{"compound": "Ca5Al2", "space_group": "Ibam", "method": "r²SCAN", "unscreened plasma energy of free electrons [eV]": 1.42, "least unscreened plasma energy over polarisations [eV]": 1.02, "lowest plasmon [eV]": 10.51, "plasmonic quality −ε1/ε2 at 633 nm": 0.46, "sunlight absorbed by an opaque piece [%]": 41, "daylight through a 10 nm film [%]": 33}
{"compound": "SrCaAg", "space_group": "I4mm", "method": "r²SCAN", "unscreened plasma energy of free electrons [eV]": 4.35, "plasmonic quality −ε1/ε2 at 633 nm": 1.9, "sunlight absorbed by an opaque piece [%]": 31, "daylight through a 10 nm film [%]": 61, "width of hyperbolic range [eV]": 0.00}
{"compound": "Sr4Cu3Al", "space_group": "Pmm2", "method": "r²SCAN", "unscreened plasma energy of free electrons [eV]": 3.49, "least unscreened plasma energy over polarisations [eV]": 2.01, "lowest plasmon [eV]": 9.68, "plasmonic quality −ε1/ε2 at 633 nm": 0.65, "sunlight absorbed by an opaque piece [%]": 36, "daylight through a 10 nm film [%]": 46}
{"compound": "MgAg2In", "space_group": "P63/mmc", "method": "r²SCAN", "unscreened plasma energy of free electrons [eV]": 6.72, "least unscreened plasma energy over polarisations [eV]": 6.60, "lowest plasmon [eV]": 9.53, "sunlight absorbed by an opaque piece [%]": 33, "daylight through a 10 nm film [%]": 14, "width of hyperbolic range [eV]": 0.00}